First-principles data

potassium gallium hydride [#62], electron carriers; r²SCAN + spin-orbit coupling; Seebeck coefficient at 600 K and a carrier concentration of 1e+18 cm⁻³: -725 uV/K; Seebeck coefficient at 600 K and a carrier concentration of 1e+19 cm⁻³: -526 uV/K; Seebeck coefficient at 600 K and a carrier concentration of 1e+20 cm⁻³: -329 uV/K; Seebeck coefficient at 600 K and a carrier concentration of 1e+21 cm⁻³: -138 uV/K
Ca2V2O7 [P-1]; r²SCAN+rVV10; mass density: 3.45 g cm⁻³; formation energy ΔE<sub>cp</sub> relative to the most competing phases: -43 meV per atom; cohesive energy (E<sub>coh</sub>): 6.17 eV/atom
Bi6 Sc5 Zr5 [#38]; r²SCAN; DOS at the Fermi level: 0.54 per eV per atom
fluorapatite (calcium fluoride phosphate); optB86b-vdW; computed E<sub>g</sub>^dir: 5.76 eV
pyrochlore Dy<sub>2</sub>Tc<sub>2</sub>O<sub>7</sub>; r²SCAN (remark: 4f levels left out); energy above hull (E<sub>hull</sub>): 0.0 meV per atom; mass density: 7.90 g cm⁻³; total magnetic moment μ<sub>tot</sub> excluding 4f electrons: 0.00 μB per formula unit
Cl1 Fe1 O4 W1 [#129]; TASK (remark: not the ground state); net magnetic moment μ: 0.71 μB/atom
Cu1 P5 S3 Y8 [#194]; r²SCAN; width of the hyperbolic energy window: 0.00 eV; chroma √(a*² + b*²): 10; color coordinate L*: 54; a*: 3; b* component in CIE L*a*b* color space: -10; lowest plasma energy ħω_p over all polarisations: 2.06 eV
Cd2 Cs1 P2 Rb1 [#99], +1.6% biaxial strain in the (001) plane; PET-MAD-S 1.6+D3(BJ) (machine-learned potential); lowest optical-branch frequency at the BZ center (negative for an imaginary mode): 64.90 cm-1
Cu4MnTe4 [I-42m]; r²SCAN; density of states at the Fermi energy including spin-orbit interaction: 0.47 per eV per atom
alpha-lithium boron nitride, electron carriers; HSE06 + spin-orbit coupling; Seebeck coefficient at 600 K and a carrier concentration of 1e+18 cm⁻³: -637 uV/K; Seebeck coefficient at 600 K and a carrier concentration of 1e+19 cm⁻³: -439 uV/K; Seebeck coefficient at 600 K and a carrier concentration of 1e+20 cm⁻³: -246 uV/K; Seebeck coefficient at 600 K and a carrier concentration of 1e+21 cm⁻³: -87 uV/K
As1 Bi1 Ga2 [#122]; PET-OMAD-S (machine-learned potential) (remark: without LO-TO splitting); highest-frequency Γ mode without LO–TO splitting: 239 cm-1
B1 In2 N1 P2 [#8], -2.25% uniaxial strain along [001], other dimensions held; PBEsol (remark: without LO-TO splitting); highest-frequency Γ mode without LO–TO splitting: 954 cm-1
Co1 Ir1 Si1 [#129], 193Ir Mössbauer effect; r²SCAN; isomer shift (IS) at the Ir site relative to Ir metal: -0.85 mm/s
BiCrTiO6 [P42nm], at 300 K; r²SCAN+U; 50% thermal conductivity accumulation frequency: 61 cm-1; 90% thermal conductivity accumulation frequency: 202 cm-1
In1 Li2 Pt1 [#216]; r²SCAN; density of states at the Fermi energy including spin-orbit interaction: 0.34 per eV per atom
Hg1 Mg2 S1 Se3 Zn1 [#6], at 4 GPa; HSEsol; computed bandgap: 1.92 eV